{"compound": "K₂HgPbO₄", "space_group": "P2/m", "method": "HISS+SOC", "calculated Eg (direct) [eV]": 2.213, "hole effective mass mh* harmonically averaged over directions [m_e]": 1.356}
{"compound": "Ga₂Se₃", "space_group": "Imm2", "system": "on the lattice of Ga2S3", "observed": "unstrained Ga2Se3 (α, sphalerite, F-43m): smallest direct gap = 2.1 eV", "method": "HSE06", "calculated Eg (direct) [eV]": 1.919}
{"compound": "PbZn₄SeTe₄", "space_group": "R3m", "system": "on the lattice of CdZn4SeTe4", "method": "r²SCANh", "calculated Eg (direct) [eV]": 1.547}
{"compound": "zinc-blende InP", "space_group": "F-43m", "observed": "band gap = 1.35 eV (sphalerite, at Γ)", "method": "LDA", "calculated Eg (direct) [eV]": 0.563}